Task: estimate the r2SCAN+U result for CaFeTi(PO4)3 (R3c).
Answer: 1D u_rms(Ca) at 0 K 0.053 Å, 1D u_rms(Fe) at 0 K 0.039 Å, 1D u_rms(Ti) at 0 K 0.038 Å, 1D u_rms(P) at 0 K 0.039 Å and 1D u_rms(O) at 0 K 0.061 Å

Q: What does r²SCAN give for Nb2BN (Cmcm)?
A: The 1D u_rms(Nb) at 0 K is 0.030 Å, the 1D u_rms(B) at 0 K is 0.053 Å and the 1D u_rms(N) at 0 K is 0.051 Å.

Task: estimate the r²SCAN result for Nd2Sn2O7 (Fd-3m).
Answer: 1D u_rms(Nd) at 0 K 0.033 Å, 1D u_rms(Sn) at 0 K 0.029 Å and 1D u_rms(O) at 0 K 0.054 Å

Q: What does r²SCAN give for Ni2SeS (Cmm2)?
A: The 1D u_rms(Ni) at 0 K is 0.047 Å, the 1D u_rms(Se) at 0 K is 0.044 Å and the 1D u_rms(S) at 0 K is 0.052 Å.

Task: estimate the r²SCAN result for ScTaSi2O8 (I-4m2).
Answer: 1D u_rms(Sc) at 0 K 0.038 Å, 1D u_rms(Ta) at 0 K 0.025 Å, 1D u_rms(Si) at 0 K 0.038 Å and 1D u_rms(O) at 0 K 0.053 Å

Q: What does r²SCAN give for NdTaO4 (P2/c)?
A: The 1D u_rms(Nd) at 0 K is 0.030 Å, the 1D u_rms(Ta) at 0 K is 0.027 Å and the 1D u_rms(O) at 0 K is 0.055 Å.

Q: What does r²SCAN give for CuMnCr4Se8 (F-43m)?
A: The 1D u_rms(Cu) at 0 K is 0.049 Å, the 1D u_rms(Mn) at 0 K is 0.046 Å, the 1D u_rms(Cr) at 0 K is 0.043 Å and the 1D u_rms(Se) at 0 K is 0.041 Å.

Task: estimate the r²SCAN result for KLiPO3F·H2O (P21/c).
Answer: 1D u_rms(K) at 0 K 0.064 Å, 1D u_rms(Li) at 0 K 0.082 Å, 1D u_rms(H) at 0 K 0.137 Å, 1D u_rms(P) at 0 K 0.048 Å, 1D u_rms(O) at 0 K 0.070 Å and 1D u_rms(F) at 0 K 0.073 Å